Within HSE06+SOC, negative charge carriers (e⁻) in KC6O3NH2Cl2 (space group P-1, #2) (remark: The electrons are so heavy that they may hop rather than move in bands, which the calculation assumes) is found to have a thermoelectric power (TEP) at 600 K with doping of 1e+18 per cubic centimetre of -753 μV/K, a thermoelectric power (TEP) at 600 K with doping of 1e+19 per cubic centimetre of -554 μV/K, a thermoelectric power (TEP) at 600 K with doping of 1e+20 per cubic centimetre of -356 μV/K and a thermoelectric power (TEP) at 600 K with doping of 1e+21 per cubic centimetre of -156 μV/K.
Within r2SCAN+SOC, hole transport in La2O2(CO3) (space group Ama2, #40) is found to have a thermoelectric power (TEP) at 600 K with doping of 1e+18 per cubic centimetre of 752 μV/K, a thermoelectric power (TEP) at 600 K with doping of 1e+19 per cubic centimetre of 554 μV/K, a thermoelectric power (TEP) at 600 K with doping of 1e+20 per cubic centimetre of 356 μV/K and a thermoelectric power (TEP) at 600 K with doping of 1e+21 per cubic centimetre of 165 μV/K.
Within r2SCAN+SOC, hole transport in Sr5Bi3F (space group I4/mcm, #140) (remark: The undoped crystal's own electrons and holes change the coefficient by 10 μV/K or more up to 10¹⁸ per cm³ at 300 K, up to 10¹⁹ at 600 K and up to 10¹⁹ at 900 K, and the second set's often at heavier doping and lower temperature too. Those values hang on the gap, and on giving electrons and holes the same relaxation time. r2SCAN usually makes a gap too narrow. HSE06 gives these bands a gap of 0.01 eV) is found to have a thermoelectric power (TEP) at 600 K with doping of 1e+18 per cubic centimetre of 56 μV/K, a thermoelectric power (TEP) at 600 K with doping of 1e+19 per cubic centimetre of 187 μV/K and a thermoelectric power (TEP) at 600 K with doping of 1e+20 per cubic centimetre of 97 μV/K.
Within HSE06+SOC, negative charge carriers (e⁻) in LaYS2F2 (space group P4mm, #99) is found to have a thermoelectric power (TEP) at 600 K with doping of 1e+18 per cubic centimetre of -483 μV/K, a thermoelectric power (TEP) at 600 K with doping of 1e+19 per cubic centimetre of -288 μV/K and a thermoelectric power (TEP) at 600 K with doping of 1e+20 per cubic centimetre of -117 μV/K.
Electrons in Zr4O5N2 (space group I4cm) was studied in r2SCAN+SOC, where its thermoelectric power (TEP) at 600 K with doping of 1e+18 per cubic centimetre equals -563 μV/K, its thermoelectric power (TEP) at 600 K with doping of 1e+19 per cubic centimetre equals -365 μV/K, its thermoelectric power (TEP) at 600 K with doping of 1e+20 per cubic centimetre equals -179 μV/K and its thermoelectric power (TEP) at 600 K with doping of 1e+21 per cubic centimetre equals -49 μV/K.
Within r2SCAN+SOC, hole transport in ZnBeS2 (space group Pmc2_1, #26) is found to have a thermoelectric power (TEP) at 600 K with doping of 1e+18 per cubic centimetre of 589 μV/K, a thermoelectric power (TEP) at 600 K with doping of 1e+19 per cubic centimetre of 392 μV/K, a thermoelectric power (TEP) at 600 K with doping of 1e+20 per cubic centimetre of 209 μV/K and a thermoelectric power (TEP) at 600 K with doping of 1e+21 per cubic centimetre of 98 μV/K.
Within HSE06+SOC, hole transport in Sr3Al3Ge2SbO14 (space group P321, #150) (remark: The holes are so heavy that they may hop rather than move in bands, which the calculation assumes) is found to have a thermoelectric power (TEP) at 600 K with doping of 1e+18 per cubic centimetre of 814 μV/K, a thermoelectric power (TEP) at 600 K with doping of 1e+19 per cubic centimetre of 615 μV/K, a thermoelectric power (TEP) at 600 K with doping of 1e+20 per cubic centimetre of 417 μV/K and a thermoelectric power (TEP) at 600 K with doping of 1e+21 per cubic centimetre of 220 μV/K.
Holes in Na2AgSb (space group Cmcm) was studied in r2SCAN+SOC (remark: The undoped crystal's own electrons and holes change the coefficient by 10 μV/K or more up to 10¹⁸ per cm³ at 900 K, and the second set's often at heavier doping and lower temperature too. Those values hang on the gap, and on giving electrons and holes the same relaxation time. r2SCAN usually makes a gap too narrow. HSE06 gives these bands a gap of 0.99 eV), where its thermoelectric power (TEP) at 600 K with doping of 1e+18 per cubic centimetre equals 606 μV/K, its thermoelectric power (TEP) at 600 K with doping of 1e+19 per cubic centimetre equals 411 μV/K, its thermoelectric power (TEP) at 600 K with doping of 1e+20 per cubic centimetre equals 239 μV/K and its thermoelectric power (TEP) at 600 K with doping of 1e+21 per cubic centimetre equals 124 μV/K.
Within r2SCAN+SOC, hole transport in Al3O3N (space group Pnma, #62) is found to have a thermoelectric power (TEP) at 600 K with doping of 1e+18 per cubic centimetre of 720 μV/K, a thermoelectric power (TEP) at 600 K with doping of 1e+19 per cubic centimetre of 522 μV/K, a thermoelectric power (TEP) at 600 K with doping of 1e+20 per cubic centimetre of 326 μV/K and a thermoelectric power (TEP) at 600 K with doping of 1e+21 per cubic centimetre of 145 μV/K.
Within r2SCAN+SOC, hole transport in BaAl4O7 (space group C2/c, #15) is found to have a thermoelectric power (TEP) at 600 K with doping of 1e+18 per cubic centimetre of 712 μV/K, a thermoelectric power (TEP) at 600 K with doping of 1e+19 per cubic centimetre of 513 μV/K, a thermoelectric power (TEP) at 600 K with doping of 1e+20 per cubic centimetre of 313 μV/K and a thermoelectric power (TEP) at 600 K with doping of 1e+21 per cubic centimetre of 100 μV/K.
Within HSE06+SOC, hole transport in Ba3Nb6Si4O26 (space group P-62m, #189) (remark: The holes are so heavy that they may hop rather than move in bands, which the calculation assumes) is found to have a thermoelectric power (TEP) at 600 K with doping of 1e+18 per cubic centimetre of 808 μV/K, a thermoelectric power (TEP) at 600 K with doping of 1e+19 per cubic centimetre of 610 μV/K, a thermoelectric power (TEP) at 600 K with doping of 1e+20 per cubic centimetre of 410 μV/K and a thermoelectric power (TEP) at 600 K with doping of 1e+21 per cubic centimetre of 206 μV/K.
Within r2SCAN+SOC, electrons in BaAuSe3 (space group P21/m) (remark: The undoped crystal's own electrons and holes change the coefficient by 10 μV/K or more up to 10²¹ per cm³ at 300 K, up to 10²¹ at 600 K and up to 10²¹ at 900 K, and the second set's often at heavier doping and lower temperature too. Those values, of which some even have their sign reversed, hang on the overlap, and on giving electrons and holes the same relaxation time. r2SCAN can close a real gap. HSE06 gives these bands no gap) is found to have a thermoelectric power (TEP) at 600 K with doping of 1e+18 per cubic centimetre of 1 μV/K, a thermoelectric power (TEP) at 600 K with doping of 1e+19 per cubic centimetre of 1 μV/K, a thermoelectric power (TEP) at 600 K with doping of 1e+20 per cubic centimetre of 2 μV/K and a thermoelectric power (TEP) at 600 K with doping of 1e+21 per cubic centimetre of 6 μV/K.
Within HSE06+SOC, negative charge carriers (e⁻) in SrSnSiO5 (space group C2/c, #15) is found to have a thermoelectric power (TEP) at 600 K with doping of 1e+18 per cubic centimetre of -474 μV/K, a thermoelectric power (TEP) at 600 K with doping of 1e+19 per cubic centimetre of -279 μV/K and a thermoelectric power (TEP) at 600 K with doping of 1e+20 per cubic centimetre of -110 μV/K.
Negative charge carriers (e⁻) in Au2HfTe3 (space group C2/m, #12) was studied in r2SCAN+SOC (remark: The undoped crystal's own electrons and holes change the coefficient by 10 μV/K or more up to 10¹⁹ per cm³ at 600 K and up to 10²⁰ at 900 K, and the second set's often at heavier doping and lower temperature too. Those values hang on the gap, and on giving electrons and holes the same relaxation time. r2SCAN usually makes a gap too narrow. HSE06 gives these bands a gap of 0.71 eV), where its thermoelectric power (TEP) at 600 K with doping of 1e+18 per cubic centimetre equals -161 μV/K, its thermoelectric power (TEP) at 600 K with doping of 1e+19 per cubic centimetre equals -412 μV/K, its thermoelectric power (TEP) at 600 K with doping of 1e+20 per cubic centimetre equals -274 μV/K and its thermoelectric power (TEP) at 600 K with doping of 1e+21 per cubic centimetre equals -93 μV/K.
Within r2SCAN+SOC, negative charge carriers (e⁻) in Pb3Ti2O7 (space group I4/mmm, #139) is found to have a thermoelectric power (TEP) at 600 K with doping of 1e+18 per cubic centimetre of -630 μV/K, a thermoelectric power (TEP) at 600 K with doping of 1e+19 per cubic centimetre of -431 μV/K, a thermoelectric power (TEP) at 600 K with doping of 1e+20 per cubic centimetre of -234 μV/K and a thermoelectric power (TEP) at 600 K with doping of 1e+21 per cubic centimetre of -62 μV/K.
Within r2SCAN+SOC, negative charge carriers (e⁻) in La2HfN2S2 (space group I4/mmm, #139) (remark: The undoped crystal's own electrons and holes change the coefficient by 10 μV/K or more up to 10¹⁸ per cm³ at 900 K, and the second set's often at heavier doping and lower temperature too. Those values hang on the gap, and on giving electrons and holes the same relaxation time. r2SCAN usually makes a gap too narrow. HSE06 gives these bands a gap of 1.62 eV) is found to have a thermoelectric power (TEP) at 600 K with doping of 1e+18 per cubic centimetre of -566 μV/K, a thermoelectric power (TEP) at 600 K with doping of 1e+19 per cubic centimetre of -370 μV/K, a thermoelectric power (TEP) at 600 K with doping of 1e+20 per cubic centimetre of -188 μV/K and a thermoelectric power (TEP) at 600 K with doping of 1e+21 per cubic centimetre of -80 μV/K.
Negative charge carriers (e⁻) in SrAg2S2 (space group P-3m1, #164) was studied in r2SCAN+SOC, where its thermoelectric power (TEP) at 600 K with doping of 1e+18 per cubic centimetre equals -382 μV/K, its thermoelectric power (TEP) at 600 K with doping of 1e+19 per cubic centimetre equals -195 μV/K and its thermoelectric power (TEP) at 600 K with doping of 1e+20 per cubic centimetre equals -65 μV/K.
Negative charge carriers (e⁻) in Ba2TiOF6 (space group Cc, #9) was studied in HSE06+SOC, where its thermoelectric power (TEP) at 600 K with doping of 1e+18 per cubic centimetre equals -802 μV/K, its thermoelectric power (TEP) at 600 K with doping of 1e+19 per cubic centimetre equals -604 μV/K, its thermoelectric power (TEP) at 600 K with doping of 1e+20 per cubic centimetre equals -405 μV/K and its thermoelectric power (TEP) at 600 K with doping of 1e+21 per cubic centimetre equals -205 μV/K.
Within r2SCAN+SOC, hole transport in HgPdP2O7 (space group C2/c, #15) (remark: The undoped crystal's own electrons and holes change the coefficient by 10 μV/K or more up to 10¹⁸ per cm³ at 900 K, and the second set's often at heavier doping and lower temperature too. Those values hang on the gap, and on giving electrons and holes the same relaxation time. r2SCAN usually makes a gap too narrow. HSE06 gives these bands a gap of 3.38 eV; The holes are so heavy that they may hop rather than move in bands, which the calculation assumes) is found to have a thermoelectric power (TEP) at 600 K with doping of 1e+18 per cubic centimetre of 811 μV/K, a thermoelectric power (TEP) at 600 K with doping of 1e+19 per cubic centimetre of 612 μV/K, a thermoelectric power (TEP) at 600 K with doping of 1e+20 per cubic centimetre of 414 μV/K and a thermoelectric power (TEP) at 600 K with doping of 1e+21 per cubic centimetre of 212 μV/K.
Within r2SCAN+SOC, electrons in SnSb2Te4 (space group R-3m) (remark: The undoped crystal's own electrons and holes change the coefficient by 10 μV/K or more up to 10¹⁸ per cm³ at 300 K, up to 10¹⁹ at 600 K and up to 10²⁰ at 900 K, and the second set's often at heavier doping and lower temperature too. Those values, of which some even have their sign reversed, hang on the gap, and on giving electrons and holes the same relaxation time. r2SCAN usually makes a gap too narrow. HSE06 gives these bands a gap of 0.12 eV) is found to have a thermoelectric power (TEP) at 600 K with doping of 1e+18 per cubic centimetre of 82 μV/K, a thermoelectric power (TEP) at 600 K with doping of 1e+19 per cubic centimetre of -88 μV/K, a thermoelectric power (TEP) at 600 K with doping of 1e+20 per cubic centimetre of -128 μV/K and a thermoelectric power (TEP) at 600 K with doping of 1e+21 per cubic centimetre of -112 μV/K.
Negative charge carriers (e⁻) in ordered LiTa0.75Nb0.25O3 (space group R3, #146) was studied in HSE06+SOC, where its thermoelectric power (TEP) at 600 K with doping of 1e+18 per cubic centimetre equals -777 μV/K, its thermoelectric power (TEP) at 600 K with doping of 1e+19 per cubic centimetre equals -578 μV/K, its thermoelectric power (TEP) at 600 K with doping of 1e+20 per cubic centimetre equals -380 μV/K and its thermoelectric power (TEP) at 600 K with doping of 1e+21 per cubic centimetre equals -184 μV/K.
Negative charge carriers (e⁻) in Sr2Bi3 (space group Pnna, #52) was studied in HSE06+SOC, where its thermoelectric power (TEP) at 600 K with doping of 1e+18 per cubic centimetre equals -11 μV/K, its thermoelectric power (TEP) at 600 K with doping of 1e+19 per cubic centimetre equals -11 μV/K, its thermoelectric power (TEP) at 600 K with doping of 1e+20 per cubic centimetre equals -11 μV/K and its thermoelectric power (TEP) at 600 K with doping of 1e+21 per cubic centimetre equals -8 μV/K.
Within HSE06+SOC, hole transport in cubic double perovskite Sr2AlTaO6 is found to have a thermoelectric power (TEP) at 600 K with doping of 1e+18 per cubic centimetre of 796 μV/K, a thermoelectric power (TEP) at 600 K with doping of 1e+19 per cubic centimetre of 598 μV/K, a thermoelectric power (TEP) at 600 K with doping of 1e+20 per cubic centimetre of 400 μV/K and a thermoelectric power (TEP) at 600 K with doping of 1e+21 per cubic centimetre of 208 μV/K.
Within r2SCAN+SOC, negative charge carriers (e⁻) in FeSi-type RuSi (remark: The undoped crystal's own electrons and holes change the coefficient by 10 μV/K or more up to 10¹⁹ per cm³ at 300 K, up to 10²¹ at 600 K and up to 10²¹ at 900 K, and the second set's often at heavier doping and lower temperature too. Those values hang on the gap, and on giving electrons and holes the same relaxation time. HSE06 gives these bands a gap of 0.64 eV) is found to have a thermoelectric power (TEP) at 600 K with doping of 1e+18 per cubic centimetre of -69 μV/K, a thermoelectric power (TEP) at 600 K with doping of 1e+19 per cubic centimetre of -77 μV/K, a thermoelectric power (TEP) at 600 K with doping of 1e+20 per cubic centimetre of -152 μV/K and a thermoelectric power (TEP) at 600 K with doping of 1e+21 per cubic centimetre of -227 μV/K.